{"compound": "monoclinic ordered W₀.₆Mo₀.₄N", "space_group": "#8", "method": "r2SCAN", "unit cell volume [Å³]": 204.2, "number of atoms in the cell": 20}